## cubic potassium bismuthide (No. 225)
PET-MAD-S 1.6 (machine-learned potential) results
volume of the unit cell: 631.6 Å³
number of atoms in the cell: 16

## MoMn2C (No. 63)
GGA-PBEsol results
volume of the unit cell (16 atoms): 160.3 Å³

## Li2ZnGeO4 (I-42m)
GGA-PBEsol results
volume of the unit cell (16 atoms): 171.4 Å³

## LiCaBr3Cl2 (Pnma)
r²SCAN results
volume of the unit cell (Z = 4): 793.2 Å³